Computed values

[r2SCAN+rVV10] C₅H₁₃ClN₂O (P2₁): magnitude of CQ(Cl) = 5.24 MHz, position of the highest-frequency peak in the chlorine NQR spectrum = 2.85 MHz
[r2SCAN meta-GGA] Au1 C1 Ti2 Zr1 (P4/mmm): magnitude of CQ(Ti) = 76.2 MHz, position of the highest-frequency peak in the titanium NQR spectrum = 16.3 MHz, carbon electric field gradient (EFG) asymmetry parameter = 0.00
[r2SCAN meta-GGA] Mn1 Mo2 Ti8 (C2/m): magnitude of CQ(Mn) = 3.70 MHz, position of the highest-frequency peak in the manganese NQR spectrum = 1.04 MHz
[r2SCAN meta-GGA] Ga2 Mn6 Sn4 Tm1 (P6/mmm): magnitude of CQ(Ga) = 35.3 MHz, position of the highest-frequency peak in the gallium NQR spectrum = 18.1 MHz